RPBE run on L10 PtZn in P4/mmm, (101) facet finished: RPBE adsorption energy of H = -0.26 eV, RPBE adsorption energy of S = -0.70 eV, ΔE_H* − ΔE_S* (RPBE) = 0.44 eV
RPBE run on HgZnSe2 in R3m, (11-20) surface finished: RPBE adsorption energy of H = 0.842 eV, adsorption energy of CO calculated with the RPBE functional = -0.04 eV, E_ads(H) − E_ads(CO) (RPBE) = 0.88 eV
RPBE run on ThGe2 in Cmcm finished: RPBE adsorption energy of H = -0.31 eV
RPBE run on α-Cr5Al8, (10-11) facet finished: RPBE adsorption energy of H = -0.62 eV, RPBE adsorption energy of N = -1.28 eV, ΔE_H* − ΔE_N* (RPBE) = 0.652 eV
RPBE run on NbMoB in Cmcm finished: RPBE adsorption energy of H = -0.84 eV
RPBE run on Hf3PdSb7 in Pnma, (001) surface finished: RPBE adsorption energy of H = -0.33 eV, RPBE adsorption energy of N = -0.58 eV, ΔE_H* − ΔE_N* (RPBE) = 0.25 eV
RPBE run on Ba7Bi3O2 in I4/mmm, (001) facet finished: RPBE adsorption energy of H = -0.91 eV
RPBE run on ZrTi2S in Cmcm, (130) facet finished: RPBE adsorption energy of H = -1.05 eV, adsorption energy of OH calculated with the RPBE functional = -2.036 eV, E_ads(H) − E_ads(OH) (RPBE) = 0.99 eV
RPBE run on ε-NiIn in P6/mmm, (0001) surface, slab: large finished: RPBE adsorption energy of H = -0.69 eV